First-principles data

Calculations on Rb$_{2}$HgNp$_{3}$S$_{8}$ in R3m with r2SCAN+rVV10 yield a hull distance of 78 meV per atom, an energy of cohesion of 4.49 eV per atom, a mass density of 4.91 g cm⁻³ and an E$_{form}$ (SOC) of -1.507 eV per atom.